DFT results

formula  space group  system  functional  result
Ta3Ba2O8  No. 12  -  r2SCAN  density of states within about 0.4 eV of the Fermi level 0.247 states/eV per atom
Cr2Te2BrI  No. 25  spins antiparallel between neighbouring (010) planes  MS0  density of states within about 0.4 eV of the Fermi level 0.115 states/eV per atom; largest spin moment on one atom 3.012 μB
B2 CuPd  -  -  vdW-DF3-opt1  density of states within about 0.4 eV of the Fermi level 1.142 states/eV per atom
AlMnB  No. 10  -  optB86b-vdW  density of states within about 0.4 eV of the Fermi level 0.509 states/eV per atom
GaInCoY2  No. 8  -  optPBE-vdW  density of states within about 0.4 eV of the Fermi level 0.748 states/eV per atom
Sc4Hf3TaN8  R-3m  -  r2SCAN  density of states within about 0.4 eV of the Fermi level 0.243 states/eV per atom
Zr4PtAu  P4/mmm  -  rev-vdW-DF2  density of states within about 0.4 eV of the Fermi level 0.679 states/eV per atom
In3ZrHfMg  No. 139  -  HSE06  density of states within about 0.4 eV of the Fermi level 0.407 states/eV per atom; highest zone-centre vibration of the computed cell 223.3 cm⁻¹
Cr2TiW2N5  P3m1  -  HSE06  density of states within about 0.4 eV of the Fermi level 0.499 states/eV per atom
Ga2B4AsSb5  Pmm2  -  SCAN  density of states within about 0.4 eV of the Fermi level 0.045 states/eV per atom
Nb8AlCo3Mo4  Pm-3m  -  PBEsol  density of states within about 0.4 eV of the Fermi level 0.809 states/eV per atom; spin polarisation near the Fermi level 9.27 %; largest spin moment on one atom 0.745 μB
Ti8C3N5  No. 2  neutral nitrogen-on-carbon antisite defect (N_C) (site 2 of 2), 32-site supercell  PBEsol  density of states within about 0.4 eV of the Fermi level 0.345 states/eV per atom